{"compound": "monoclinic Mn4SiO7TeCl2", "space_group": "P21/m", "method": "r2SCAN+U+rVV10", "net moment [μB per atom]": 0.00}